First-principles data

Q: What does rev-vdW-DF2 give for HoSCl (Pmmn) (at 8 GPa)?
A: The d_max from S to its first coordination shell is 2.668 Å and the relative change in volume ΔV/V0 is -15.88 %.